First-principles data

| compound | space group | case | method | remark | result |
|---|---|---|---|---|---|
| Hf2Zr2NbS10 | P3m1 | - | HSE06+D3(BJ) | - | N(E) within ~0.4 eV of EF 0.129 states/eV per atom |
| CaNi4B | P6/mmm | (10-12) surface | GGA-PBEsol | - | surface energy σ 1.98 J m⁻² |
| Ce2Ni2In | P4/mbm | - | r²SCAN | - | bare Drude plasma energy 2.63 eV; minimum unscreened ħω_p over polarizations 2.45 eV; lowest bulk plasmon energy 13.13 eV; solar absorptance of an opaque sample 42 %; daylight transmission at 10 nm thickness 22 %; width of the photon-energy range with hyperbolic dispersion 0.00 eV |
| PdScCa | P4/nmm, tetragonal | - | r²SCAN | - | mean atoms-in-molecules (AIM) basin volume for Ca 17.2 Å3; mean atoms-in-molecules (AIM) basin volume for Sc 13.4 Å3; mean atoms-in-molecules (AIM) basin volume for Pd 44.6 Å3 |
| FeMo3Nb4 | Pmmm, orthorhombic | - | r²SCAN | - | shear modulus μ 78.7 GPa; Young's modulus (Y) 209 GPa; ν 0.33; calculated density 9.14 g/cc; bulk modulus B 203 GPa; elastic anisotropy (universal index) 0.51 |
| NbSr5N5 | Pbcm, orthorhombic | T = 600 K | r²SCAN | - | cutoff frequency for 50% of the phonon heat transport in 100 nm grains 55 cm^-1; cutoff frequency for 90% of the phonon heat transport in 100 nm grains 172 cm^-1 |
| AlGaRu2 | P4/mmm, tetragonal | in the unit cell of Co2GaAl | r²SCAN | - | ρλ figure of merit for basal-plane transport 5.397 10⁻¹⁶ Ω m²; ρλ product along [001] 5.435 10⁻¹⁶ Ω m² |
| brannerite-type magnesium metavanadate | - | substitutional aluminum on the magnesium site, under the most favorable growth conditions for the defect | r2SCAN with HSE06 band edges | further charges may be stable | formation energy at the VBM for charge state +1 -2.01 eV |
| Ga2Zn2Au4Sc3 | P-3m1, trigonal | - | r²SCAN | - | Au–Zn nearest-neighbor distance 2.54 Å; Au–Ga nearest-neighbor distance 2.56 Å; Sc–Au nearest-neighbor distance 2.80 Å |
| IrNdSi | P2_13, cubic | (100) slab, Ir termination above Nd | r²SCAN | - | surface energy σ 1.79 J m⁻² |
| BiSnF5 | C2/c | - | r²SCAN | - | mean Bader charge on bismuth atoms 2.29 e; mean Bader charge on tin atoms 1.63 e; mean Bader charge on fluorine atoms -0.78 e |
| Bi2In2Se5 | P-3m1 | electrons | HSE06 with spin–orbit coupling | - | peak relaxation-time-normalized power factor at 600 K 6.4 ×10¹⁰ W/(m K² s); peak relaxation-time-normalized power factor at 900 K 6.0 ×10¹⁰ W/(m K² s) |
| ZnZr5Sb3 | P6_3/mcm, hexagonal | - | r²SCAN | - | Zr–Zn nearest-neighbor distance 2.73 Å; smallest zirconium–zirconium separation d_min 2.92 Å; Zr–Sb nearest-neighbor distance 2.95 Å |
| Ba7SrTi8O24 | I4mm | O vacancy, site 8d at 0.25 0 0.87 | HSE | further charges may be stable; By its imaginary polar vibration the perfect crystal would distort at 0 K, and these numbers are for the undistorted form | (+2/+1) charge transition level above the VBM 3.28 eV; (+2/+1) charge transition level below the CBM 0.08 eV |
| Ni3PtCo2Mn2 | C2/m, monoclinic | - | GGA-PBEsol | not the ground state | average nearest-neighbor distance at the 12-coordinate Co site 2.529 Å |
| MoSnPtS6 | Cm | - | r2SCAN+rVV10 | - | calculated density 5.392 g/cc; mean nearest-neighbour distance 2.393 Å; a 18.86 Å; lattice parameter b 3.502 Å; length of lattice vector c 5.616 Å; cell angle beta (conventional cell) 91.94 ° |
| hexagonal lanthanum oxide | P-3m1, trigonal | vacant lanthanum site paired with substitutional germanium on the lanthanum site | r²SCAN | the host may rearrange around Ge_La–v_La(-4); Ge_La–v_La(-4) may not be converged; Ge_La–v_La can rearrange into a lower defect | metastable (−3/−4) charge transition level above the VBM 2.31 eV |
| Zn2CoMg | I4/mmm, tetragonal | - | r²SCAN | - | total magnetic moment per atom 0.28 μB per atom |
| GaTi5 | Cmmm, orthorhombic | in the unit cell of Ti5Sn | DFT-LDA | - | N(E) within ~0.2 eV of EF 1.454 states/eV per atom |
| IrTiSc | P-62m, hexagonal | - | r²SCAN | - | absorption cross section per unit volume of a small sphere in water from 400 to 700 nm 11 μm²/μm³; absorption cross section per unit volume of a small sphere in water from 700 to 1350 nm 5.8 μm²/μm³ |
| IrRhSr2 | Amm2, orthorhombic | - | r²SCAN | metallic, and in good metals electrons carry most of the heat | Pugh ratio (K/G) 2.38; P-wave velocity VP 3.56 km s⁻¹; transverse wave speed cT 1.85 km s⁻¹; Debye sound velocity vD 2.07 km s⁻¹; TD 203 K; κ_min 0.44 W m⁻¹ K⁻¹ |
| Al2Au3Ca2 | Cmcm, orthorhombic | - | r²SCAN | - | DOS at EF with SOC 0.38 per eV per atom |
| zincblende SiGe | - | substitutional carbon on the silicon site paired with substitutional arsenic on the silicon site, atomically ordered alloy | HSE | As_Si–C_Si(+1) can rearrange into a lower defect; C_Si(0) can rearrange into a lower defect | binding energy of the complex ((As_Si–C_Si) (q = +1) formed from As_Si (q = +1) + C_Si (q = 0), positive if bound) 0.04 eV |
| Al4Cu | R-3m, rhombohedral | - | GGA-PBEsol | - | frequency of the lowest Γ-point optical mode (negative values denote imaginary frequencies) 92.60 cm^-1 |
| SrN4 | Pnma, orthorhombic | - | r²SCAN | - | shear modulus μ 30 GPa; Young's modulus (Y) 76 GPa |
| Ga2CaGe | Pnma, orthorhombic | - | r²SCAN | - | Ge 4p orbital occupancy per atom 2.9; Ge 4p-band center vs. EF (occupied states) -3.70 eV |
| Ga5InNi2 | Immm, orthorhombic | - | r²SCAN | - | ΔHf -0.17 eV/atom |
| Zn3Sb2(NH3)12S8·2NH3 | P-1 | - | r2SCAN+rVV10 | - | N 2p orbital occupancy per atom 4.4; N 2p-band center vs. VBM (occupied states) -5.49 eV; H 1s orbital occupancy per atom 0.5; H 1s-band center vs. VBM (occupied states) -6.85 eV; S 3p orbital occupancy per atom 4.8; S 3p-band center vs. VBM (occupied states) -1.16 eV |
| SnRu4Ti2Ge | I4_1/amd, tetragonal | (103) slab | r2SCAN+rVV10 | - | surface energy σ 2.79 J m⁻² |
| SnLaO2Br | I4mm, tetragonal | - | r²SCAN | - | volume 21.1 Å³ per atom |
| AgLa3SiS7 | P6_3, hexagonal | substitutional strontium on the silver site, under the most favorable growth conditions for the defect | r2SCAN with HSE06 band edges | - | formation energy at the VBM for charge state +1 0.44 eV; formation energy at the VBM for charge state 0 3.17 eV |
| ZnCuPt | Imm2, orthorhombic | - | r²SCAN | - | DOS at EF with SOC 0.29 per eV per atom; binding energy per atom relative to free atoms (SOC included) 3.85 eV/atom |